Task: estimate the r2SCAN+rVV10 result for LiTeO2Cl (space group P2_1/m).
Answer: field gradient Vzz (Cl) 6.67 ×10²¹ V/m², field gradient's asymmetry (Cl) 0.22, quadrupole coupling size (Cl) 13.2 MHz and highest NQR line (Cl) 6.64 MHz

Q: What does r2SCAN+rVV10 give for C12H15N2O4Re (space group P-1)?
A: The energy above hull is 152 meV/atom, the cohesive energy is 4.93 eV/atom, the density is 2.24 g/cm³ and the formation energy with spin-orbit coupling is -0.326 eV/atom.